Simulation summary

## amorphous tantalum titanium silicon tellurium oxide (Ti/(Ta+Ti+Si+Te) = 0.31, Te/(Ta+Ti+Si+Te) = 0.21, Si/(Ta+Ti+Si+Te) = 0.17)
r2SCAN+rVV10 results
remark: a learned potential made the glass
density ρ: 5.18 g/cc

## Y2Mo3O12 [C2/c]
r2SCAN results
density ρ: 4.80 g/cc
formation energy ΔEcp relative to the most competing phases: -16 meV atom⁻¹
cohesive energy of the solid: 6.21 eV per atom
experiment: Y2Mo3O12 (tetragonal, P-421m): density = 4.79 g/cm³

## Pt6CuTe [Fm-3m]
r2SCAN+rVV10 results
density ρ: 18.22 g/cc
formation energy ΔEcp relative to the most competing phases: 197 meV atom⁻¹
cohesive energy of the solid: 5.39 eV per atom
DOS at EF: 0.99 per eV per atom

## Ru2Be3Ge [P4/mmm]
PBEsol results
density ρ: 7.60 g/cc
formation energy ΔEcp relative to the most competing phases: 230 meV atom⁻¹
DOS at EF: 0.33 per eV per atom

## Ni3RuSb3 [Cmcm]
r2SCAN+rVV10 results
density ρ: 9.41 g/cc
formation energy ΔEcp relative to the most competing phases: 120 meV atom⁻¹
cohesive energy of the solid: 4.37 eV per atom
DOS at EF: 0.45 per eV per atom

## amorphous Si0.88Zr0.12O0.24N1.173
r2SCAN+rVV10 results
remark: a learned potential made the glass
density ρ: 3.318 g/cc
modulus of elasticity: 204.017 GPa
average cation coordination number: 4.186
average bond length d_avg: 1.802 Å
ΔEf: -1.414 eV per atom

## PdRh3Ni4As2P2 [P1]
r2SCAN results
density ρ: 9.400 g/cc
mean nearest-neighbour distance: 2.285 Å
a-axis lattice constant: 6.975 Å
unit cell dimension b: 6.977 Å
unit-cell parameter c: 7.123 Å

## amorphous Ge34As32Te34 (at.%)
r2SCAN+rVV10 results
remark: a learned potential made the glass
density ρ: 5.20 g/cc

## η-carbide Mo3Ni3C
revTPSS results
density ρ: 9.62 g/cc
DOS at EF: 1.23 per eV per atom

## Cr3Tc2C4 [R3m]
r2SCAN results
density ρ: 7.95 g/cc
formation energy ΔEcp relative to the most competing phases: 113 meV atom⁻¹
cohesive energy of the solid: 5.86 eV per atom
DOS at EF: 0.50 per eV per atom

## A-site-ordered perovskite SrCu3Sn4O12
r2SCAN+U results
density ρ: 6.88 g/cc
formation energy ΔEcp relative to the most competing phases: 10 meV atom⁻¹

## Cu2CoGaSe4 [I-42m]
PBEsol results
density ρ: 5.798 g/cc
mean nearest-neighbour distance: 2.340 Å
a-axis lattice constant: 5.467 Å
unit-cell parameter c: 10.95 Å
average of the 4 shortest interatomic distances from the Co site: 2.311 Å

## Y2TiMoO8 [I-4]
r2SCAN results
remark: elastically unstable
density ρ: 5.13 g/cc

## CoFe3N4 [Fmm2]
r2SCAN results
density ρ: 6.291 g/cc
mean nearest-neighbour distance: 1.818 Å

## Sr2Sn [Fm-3m]
r2SCAN results
density ρ: 3.801 g/cc
mean nearest-neighbour distance: 3.468 Å
a-axis lattice constant: 8.009 Å
average of the 8 shortest interatomic distances from the Sn site: 3.468 Å
experiment: Sr2Sn (NiSiTi type, Pnma): density = 4.29 g/cm³ (X-ray diffraction)

## Mg3Sn [P63/mmc]
r2SCAN results
density ρ: 3.59 g/cc
formation energy ΔEcp relative to the most competing phases: 83 meV atom⁻¹
cohesive energy of the solid: 2.21 eV per atom
DOS at EF: 0.45 per eV per atom

## SiSeS [P21/c]
vdW-DF3-opt2 results
density ρ: 3.14 g/cc
formation energy ΔEcp relative to the most competing phases: 8 meV atom⁻¹
experiment: SiSeS (phase not stated): density = 2.67 g/cm³ (orthorhombic, shock-synthesised, X-ray density)

## La2TiPt4Ga3 [P-4m2]
r2SCAN results
density ρ: 11.1 g/cc

## Ni3GaSi2 [P6/mmm]
r2SCAN results
density ρ: 6.47 g/cc
formation energy ΔEcp relative to the most competing phases: 13 meV atom⁻¹
cohesive energy of the solid: 4.81 eV per atom
DOS at EF: 0.31 per eV per atom

## RuTaO5 [P-1]
r2SCAN+rVV10 results
density ρ: 7.72 g/cc
formation energy ΔEcp relative to the most competing phases: 21 meV atom⁻¹
cohesive energy of the solid: 6.27 eV per atom

## Zr3Ru [I-42m]
r2SCAN results
density ρ: 7.57 g/cc
formation energy ΔEcp relative to the most competing phases: 57 meV atom⁻¹
cohesive energy of the solid: 6.14 eV per atom
DOS at EF: 1.17 per eV per atom

## amorphous La78Hf14Zr8 oxide
r2SCAN+rVV10 results
remark: a learned potential made the glass
density ρ: 6.585 g/cc
modulus of elasticity: 84.6 GPa
average cation coordination number: 6.47
average bond length d_avg: 2.391 Å
ΔEf: -3.71 eV per atom

## amorphous (Ta2O5)0.389(SiO2)0.472(HfO2)0.139
r2SCAN+rVV10 results
remark: a learned potential made the glass
density ρ: 5.825 g/cc
modulus of elasticity: 80.944 GPa
average cation coordination number: 5.082
average bond length d_avg: 1.873 Å
ΔEf: -3.052 eV per atom

## LaInSeTe [R3m]
HSE06 results
density ρ: 5.487 g/cc
mean nearest-neighbour distance: 3.150 Å
a-axis lattice constant: 4.507 Å
unit-cell parameter c: 23.76 Å
average of the 6 shortest interatomic distances from the In site: 3.430 Å

## orthorhombic LaVO3
r2SCAN results
density ρ: 6.56 g/cc
formation energy ΔEcp relative to the most competing phases: -55 meV atom⁻¹
cohesive energy of the solid: 6.72 eV per atom

## Ti2TaRe3 [P-3m1]
r2SCAN results
density ρ: 15.02 g/cc
formation energy ΔEcp relative to the most competing phases: 10 meV atom⁻¹
cohesive energy of the solid: 7.15 eV per atom
DOS at EF: 0.50 per eV per atom

## Cd4SeSTe2 [Aem2]
PBEsol results
density ρ: 5.626 g/cc
mean nearest-neighbour distance: 2.618 Å
a-axis lattice constant: 8.816 Å
unit cell dimension b: 8.811 Å
unit-cell parameter c: 12.40 Å
average of the 4 shortest interatomic distances from the Cd site: 2.699 Å

## Cu3Nb2N3S [P63/mmc]
r2SCAN+rVV10 results
density ρ: 6.57 g/cc
formation energy ΔEcp relative to the most competing phases: 265 meV atom⁻¹
cohesive energy of the solid: 5.31 eV per atom
DOS at EF: 0.26 per eV per atom

## V3OF11 [P1]
r2SCAN+U+rVV10 results
density ρ: 3.42 g/cc

## KBaPdTaO6 [R3m]
r2SCAN+rVV10 results
density ρ: 6.99 g/cc
formation energy ΔEcp relative to the most competing phases: -3 meV atom⁻¹
cohesive energy of the solid: 5.66 eV per atom

## RbKHgSb [P-6m2]
r2SCAN results
density ρ: 4.772 g/cc
mean nearest-neighbour distance: 3.435 Å
a-axis lattice constant: 5.634 Å
unit-cell parameter c: 11.32 Å
average of the 3 shortest interatomic distances from the Hg site: 3.253 Å

## Sc2Mg2Pd [I4/mmm]
r2SCAN results
density ρ: 3.85 g/cc
formation energy ΔEcp relative to the most competing phases: 22 meV atom⁻¹
cohesive energy of the solid: 3.50 eV per atom
DOS at EF: 0.46 per eV per atom